Computed values

Au2GeHgS2Te2 (C2) by DFT (PBEsol) -> unit cell volume (16 atoms) 437.6 Å³
SrCaLi (P4/nmm) by AM05 -> unit cell volume 240.5 Å³, number of formula units Z 2
InNi4Ti5 (P4/m) by DFT (r2SCAN) -> cell volume (10 atoms) 145.3 Å³, volume per atom 14.53 Å³
AsBaCuOSr (P-1) by hybrid DFT (HSE06) -> volume of the conventional unit cell (20 atoms) 460.7 Å³
KZrPBr2 (P-6m2) by DFT (PBE) -> unit cell volume 160.6 Å³, number of formula units Z 1
NaAlSiO4 (C2) by SevenNet-l3i5 (machine-learned potential) -> unit cell volume (Z = 6) 580.5 Å³
Ni2PrSn3 (Cmcm) by DFT (PBE) -> unit cell volume (24 atoms) 515.3 Å³, volume per atom 21.47 Å³
BIr2Os3 (P-6m2) by DFT (r2SCAN) -> unit cell volume 77.40 Å³, number of formula units Z 1